{"formula": "Bi6CoO12", "sg": "P-1", "xc": "Slack's formula on r²SCAN's elastic constants", "phonon thermal conductivity at T = 300 K (Slack model) [W/(m·K)]": 1.1}